fergusonite LuTaO$_4$ in C2/c, monoclinic | r²SCAN | conventional cell volume: 285.6 Å³ | number of formula units Z: 4
GeSi$_7$ in Cm, monoclinic | PET-OMAD-S (machine-learned potential) | volume of the unit cell: 325.0 Å³ | number of formula units Z: 2
Ta$_5$VPd$_2$ in P$\bar{4}$m2, tetragonal | r²SCAN | cell volume V (Z = 1): 134.4 Å³
Y$_2$PdGe in Amm2, orthorhombic | MACE-MPA-0 (machine-learned potential) | unit cell volume: 185.2 Å³ | number of atoms in the cell: 8 | volume per atom: 23.14 Å³